Calculated properties

Crystal	Symmetry	Method	Result
Ga3InS4	P3m1, no. 156	SevenNet-l3i5+D3(BJ) (machine-learned potential)	volume of the unit cell (8 atoms) 181.8 Å³
pyrochlore Ta2Sn2O7	-	vdW-DF3-opt2	unit cell volume 1210 Å³; number of formula units Z 8; volume per atom 13.75 Å³
Cd2OsY2La4	Immm, no. 71	DFT (r2SCAN)	volume of the unit cell 1104 Å³; number of formula units Z 4
V6Cu2O15	P-1, no. 2	DFT (r2SCAN)	volume of the conventional unit cell 265.9 Å³; number of atoms in the cell 23
Ti3N2O3	Cmc21, no. 36	DFT-PBEsol	unit cell volume 363.5 Å³; number of formula units Z 4; volume per atom 11.36 Å³
Cd2Zn4S3Se3	Cm	DFT-PBE	volume of the conventional unit cell (Z = 2) 568.8 Å³
LaOs2B2	Fddd	DFT-PBEsol	unit cell volume 603.6 Å³; number of atoms in the cell 40; volume per atom 15.09 Å³
Pt5Ti	Cmmm, no. 65	MEAM (force field)	cell volume V 182.7 Å³; number of formula units Z 2
Ta2Ti2SrBa2NaO12	R-3m, no. 166	DFT (r2SCAN)	unit cell volume (hexagonal axes) 765.6 Å³; number of atoms in the cell 60; volume per atom 12.76 Å³
AuCuCs2Se6	C2, no. 5	r2SCAN+rVV10	conventional cell volume (Z = 2) 596.2 Å³
AsF5	P63/mmc	rev-vdW-DF2	unit cell volume (Z = 2) 181.3 Å³
CoYGe5	P4/mmm, no. 123	DFT-PBE	unit-cell volume 126.8 Å³; number of formula units Z 1
ZrTa3Nb4	P4/mmm	r2SCAN-L	cell volume (Z = 1) 149.5 Å³
chalcopyrite CuTlS2	I-42d, no. 122	DFT (r2SCAN)	conventional cell volume (Z = 4) 356.2 Å³
In2Li2RbCs3F12	R3m, no. 160	DFT (r2SCAN)	unit cell volume (hexagonal axes) 991.2 Å³; number of atoms in the cell 60
PbSnSSe	R-3m	PET-MAD-S 1.6 (machine-learned potential)	unit cell volume (hexagonal axes) 651.0 Å³; number of atoms in the cell 24
La4Ru2Zn	R-3m	DFT (r2SCAN)	unit cell volume (hexagonal axes, 21 atoms) 580.2 Å³
Sn3Ta2Te10	P-3m1, no. 164	r2SCAN+D3(BJ)	cell volume V (15 atoms) 457.3 Å³
SnRhHf	P-62m, no. 189	DFT (r2SCAN)	volume of the conventional unit cell (9 atoms) 168.0 Å³; volume per atom 18.67 Å³
Bi2Hg2RbCs	P4mm, no. 99	DFT (r2SCAN)	unit cell volume 235.5 Å³; number of formula units Z 1
CuPbH4	P4/mmm, no. 123	AM05	volume of the conventional unit cell (Z = 1) 57.62 Å³
Cu3AsSe3S	R3m	DFT (r2SCAN)	cell volume V (hexagonal axes, 24 atoms) 494.4 Å³
ReLi3H6	Fm-3m, no. 225	SCAN+rVV10	unit-cell volume (Z = 4) 345.8 Å³
Ag2PbGeO4	I222, no. 23	mBEEF	unit cell volume 243.7 Å³; number of formula units Z 2
IrFeBaP2	I-4m2, no. 119	DFT (r2SCAN)	unit-cell volume (10 atoms) 196.1 Å³
AlNaAs	C2/m, no. 12	PET-MAD-S 1.6 (machine-learned potential)	cell volume 265.1 Å³; number of atoms in the cell 12
Zn2HgMg2S5	R3m, no. 160	PET-OMat-S (machine-learned potential)	unit cell volume (hexagonal axes) 679.5 Å³; number of formula units Z 3
MnCu2K2Cl6	C2/m, no. 12	r2SCAN+U+rVV10	conventional cell volume 532.0 Å³; number of atoms in the cell 22
PbTl2Sb	P4/nmm, no. 129	DFT (r2SCAN)	unit cell volume 249.3 Å³; number of formula units Z 2
BiLa2SbO4Te2	Amm2, no. 38	DFT (r2SCAN)	unit cell volume 416.3 Å³; number of formula units Z 2; volume per atom 20.82 Å³
WCu2Te4	I-43m, no. 217	DFT (r2SCAN)	unit cell volume 1599 Å³; number of formula units Z 6
tetragonal platinum monosulfide	-	WC	cell volume 73.64 Å³; number of formula units Z 2